First-principles data

Calculations on Cs$_2$SiP$_2$ [No. 72] with HSEsol yield a net magnetic moment of 0.0 μB/atom.
With r2SCAN, we obtain for NdNiSn$_2$ [No. 63] a density of 8.21 g/cm³, an energy above competing phases of 88 meV/atom and a states at Fermi level of 0.46 per eV per atom.
With r2SCAN+rVV10, we obtain for TlBO3 [Cmcm] a formation energy of -1.7 eV/atom.
With PET-OMAD-S (machine-learned potential), we obtain for Mg8Te3SSe4 [R-3m] a bulk modulus of 59 GPa.